Calculated properties

We ran r²SCAN on tetragonal Ti<sub>2</sub>MnPt<sub>9</sub> in #123 and found that its energy above hull is 0.0 meV/atom, its cohesive energy is 6.12 eV/atom, its states at Fermi level is 0.58 per eV per atom, its unenhanced Sommerfeld coefficient is 16.3 mJ/(mol K²), its density is 17.55 g/cm³ and its formation energy with spin-orbit coupling is -0.791 eV/atom.